Simulation summary

SOGGA gives Y2NiAg [Amm2] a conventional cell volume of 171.1 Å³ and a number of atoms in the cell of 8. DFT-PBE predicts that monoclinic barium carbonate [P2_1/m, #11] has a unit-cell volume (20 atoms) of 330.2 Å³ and a volume per atom of 16.51 Å³. DFT (LDA) gives tetragonal Ge2O6TiZr [P4mm, #99] a unit-cell volume of 124.7 Å³, a number of atoms in the cell of 10 and a volume per atom of 12.47 Å³. DFT-PBEsol gives corundum-type vanadium(III) oxide [R-3c, #167] (remark: doubtful) a unit cell volume (hexagonal axes, 30 atoms) of 281.9 Å³. vdW-DF-C09 predicts that monoclinic IrNbO8V2 [C2/m, #12] has a unit cell volume of 249.4 Å³ and a number of atoms in the cell of 24. r²SCAN+rVV10 gives Ru2AgP3 [Cmc21] a unit-cell volume (Z = 16) of 1418 Å³ and a volume per atom of 14.77 Å³. hybrid DFT (HSE06) gives tetragonal ordered TaGe0.25Si1.75 [P4mm, #99] a unit cell volume (12 atoms) of 176.1 Å³. PET-OMat-S (machine-learned potential) predicts that orthorhombic AlGa2N4Sc [Pmm2, #25] has a unit cell volume of 97.41 Å³ and a number of formula units Z of 1. DFT (r2SCAN) gives TaNb3As2P2 [Pmm2] a cell volume V of 133.6 Å³ and a number of atoms in the cell of 8. DFT (r2SCAN) gives cotunnite-type ZrO2 [Pnma] a cell volume V (Z = 4) of 121.5 Å³. PET-MAD-S 1.6 (machine-learned potential) predicts that tetragonal K2N6TaZr [I4/mmm, #139] has a unit cell volume of 298.1 Å³ and a number of atoms in the cell of 20. DFT (r2SCAN) gives orthorhombic AcPdY2 [Pnma, #62] a cell volume V of 501.4 Å³ and a number of formula units Z of 4. MACE-MPA-0 (machine-learned potential) gives hexagonal CaIn2 [P6_3/mmc, #194] a cell volume of 163.2 Å³ and a number of formula units Z of 2. PBE+U gives cubic O6PbSnSrTi [F-43m, #216] a volume of the conventional unit cell (40 atoms) of 528.5 Å³. r²SCAN+rVV10 predicts that orthorhombic BaBr4Na2 [Cmcm, #63] has a cell volume V (Z = 4) of 843.1 Å³. r²SCAN+rVV10 gives GdAgMg8Hg22Te32 [P-42m] a cell volume of 2211 Å³ and a number of formula units Z of 1. DFT-PBEsol predicts that tetragonal Ir3MoSc4 [I4/mmm, #139] has a unit cell volume of 263.2 Å³ and a number of atoms in the cell of 16. DFT (r2SCAN) predicts that Ca5Zr3F22 [P21212] has a unit cell volume (60 atoms) of 730.2 Å³. DFT (r2SCAN) gives cubic Bi4Th3 [I-43d, #220] a unit cell volume of 902.4 Å³ and a number of atoms in the cell of 28. DFT (r2SCAN) predicts that tetragonal Cs2HgPbSe4 [I-4, #82] has a conventional cell volume of 601.2 Å³, a number of atoms in the cell of 16 and a volume per atom of 37.58 Å³. PET-OMat-S (machine-learned potential) gives tetragonal As2Co2Sr [I4/mmm, #139] a conventional cell volume (10 atoms) of 183.4 Å³. DFT-PBEsol predicts that orthorhombic Ba3O9Sn2Zr [Cmmm, #65] has a conventional cell volume of 426.8 Å³, a number of atoms in the cell of 30 and a volume per atom of 14.23 Å³. DFT (r2SCAN) predicts that orthorhombic Al2Sc [Cmmm, #65] has a conventional cell volume of 216.4 Å³ and a number of atoms in the cell of 12. DFT-PBE predicts that Cs2KGdH6 [Fm-3m] has a unit cell volume (Z = 4) of 931.6 Å³.